## Hg5S4Se in Cm
GGA-PBEsol results
volume of the conventional unit cell: 520.2 Å³
number of atoms in the cell: 20
volume per atom: 26.01 Å³

## SiGe5 in Imm2
DFT-LDA results
volume of the conventional unit cell: 256.9 Å³
number of formula units Z: 2

## beta-Si3N4 in P63/m
r2SCAN meta-GGA results
volume of the conventional unit cell (14 atoms): 145.6 Å³
volume per atom: 10.40 Å³

## CrVO4-type PVO4
GGA-PBE results
remark: not the ground state
volume of the conventional unit cell (24 atoms): 268.8 Å³